Calculated properties

Within DFT (PBEsol), LaPdAs (space group I41md) is found to have a volume of the unit cell of 264.2 Å³, a number of atoms in the cell of 12 and a volume per atom of 22.01 Å³. Rb4HBr2Cl (space group P2/m) was studied in r²SCAN+rVV10, where its volume of the unit cell (8 atoms) equals 287.0 Å³.